chalcopyrite silver selenogallate (110) surface, Se termination above AgGa, from the bulk band edges by HSE06 → surface IP 6.03 eV
UH₁₂C₈O₆ (001) (P1̄), terminated by a half layer of U over O, from the bulk band edges by r2SCAN+rVV10 → surface IP 5.75 eV
beryllium monoxide (BeO) (Pa$\bar{3}$), (110)-oriented surface by r2SCAN → surface IP 7.56 eV
BeSiS3 (Pmna), (210) surface by r2SCAN → surface IP 6.45 eV
Sr$_2$VO$_4$ (100) surface (Pna2$_1$), O termination above Sr, SrO, SrO, VO, O, O, VO, SrO, SrO, Sr, O and SrO$_2$, from the bulk band edges by r2SCAN+U (remark: The ionisation energy lies outside the usual range, so it may be wrong) → surface IP 1.74 eV
MgZn2BeO4 (I-42m), (110) surface, ending in O over 2 Zn, from the bulk band edges by r2SCAN → surface IP 6.36 eV
SrHfS$_4$ (103) surface (P4$_2$/mmc) by r2SCAN+rVV10 → surface IP 5.70 eV
potassium amidosulfate (KNH$_2$SO$_3$) (Pbcm), (100)-oriented surface, K termination above N, from the bulk band edges by r2SCAN → surface IP 6.14 eV
Cu$_2$SiSe$_2$S (100) surface (Cmc2$_1$), Se termination above Cu, from the bulk band edges by r2SCAN → surface IP 4.86 eV
Na2NbO2(AsO4) (C2/c), (001) surface, ending in half a plane of Na over O, from the bulk band edges by HSE06 → surface IP 8.15 eV
CrVO4-type indium orthovanadate (110) surface, O termination above V and 2 O, from the bulk band edges by r2SCAN → surface IP 10.42 eV
BaCu(PO$_4$)F (100) surface (P2$_1$2$_1$2$_1$), O termination above O, from the bulk band edges by HSE06 → surface IP 7.78 eV
Li$_2$PdBr$_6$ (P$\bar{3}$1m), freestanding sheet, 1-layer-thick film by TASK → surface IP 7.61 eV
chalcopyrite GaAlN$_2$ (102) surface, GaAlN$_2$ termination above GaAlN$_2$, from the bulk band edges by r2SCAN → surface IP 6.25 eV
CoMoF$_6$ (0001) surface (R$\bar{3}$), Co termination above 3 F, from the bulk band edges by r2SCAN+U → surface IP 8.57 eV
Mg$_3$Al$_2$N$_4$ (100) surface (C2/c) by r2SCAN → surface IP 3.59 eV
RbCd(CO$_3$)F (0001) surface (P$\bar{6}$m2), a half layer of RbF termination above CdCO$_3$, from the bulk band edges by r2SCAN → surface IP 4.94 eV
Si$_2$Te$_3$S (20$\bar{1}$) surface (Cm), Te termination above Te and 2 Si, from the bulk band edges by r2SCAN+rVV10 → surface IP 5.15 eV
Ag$_3$SnP$_7$ (010) surface (P2$_1$/m), AgSnP termination above Ag, from the bulk band edges by r2SCAN → surface IP 4.52 eV
GdNbO4 (I41/a), (112) surface, ending in O over 2 O, from the bulk band edges by HSE06 → surface IP 8.38 eV
orthorhombic caesium lead bromide (001) surface, a half layer of Br termination above Pb, from the bulk band edges by r2SCAN+rVV10 → surface IP 6.59 eV; vs measured: CsPbBr3 (Pnma): surface ionisation energy = 5.91 eV (film, UPS)
ZnNiO$_2$ (10$\bar{1}$4) surface (R$\bar{3}$m), ZnNiO$_2$ termination above ZnNiO$_2$, from the bulk band edges by r2SCAN+U → surface IP 5.08 eV
BeZn$_4$S$_3$Te$_2$ (11$\bar{2}$0) surface (R3m), slab thickness = 3.9 Å by PBEsol → surface IP 5.84 eV
KSb$_4$F$_{13}$ (100) surface (I$\bar{4}$), F termination above Sb, F, F, F, F and F, from the bulk band edges by HSE06 → surface IP 8.27 eV
Hf$_3$TiO$_8$ (001) surface (I$\bar{4}$2m), 2 O termination above HfTi, from the bulk band edges by r2SCAN → surface IP 8.05 eV
Bi2(SeO3)2(SeO4) (C2/c), (310) surface by r2SCAN+rVV10 → surface IP 6.75 eV
Tb$_3$Cu$_3$Sb$_4$ (110) surface (I$\bar{4}$3d), a half layer of Sb termination above TbCu, from the bulk band edges by r2SCAN (remark: 4f levels left out) → surface IP 4.78 eV
KTi₂H₂F₁₁ (001) (P1̄), terminated by F over K, from the bulk band edges by HSE06 → surface IP 11.07 eV
Na$_4$InBr$_5$ (100) surface (I4/m), slab thickness = 14.4 Å by r2SCAN → surface IP 4.21 eV
barium copper tin selenide (BaCu$_2$SnSe$_4$) (Ama2), (010)-oriented surface, Se termination above Sn, from the bulk band edges by HSE06 → surface IP 5.83 eV
calcium metaplumbate (CaPbO$_3$) (Pnma), (100)-oriented surface, slab thickness = 8.9 Å by HSE06 → surface IP 6.96 eV
platinum(IV) fluoride (PtF$_4$) (Fdd2), (010)-oriented surface, a half layer of F termination above a half layer of F and Pt, from the bulk band edges by HSE06 → surface IP 12.39 eV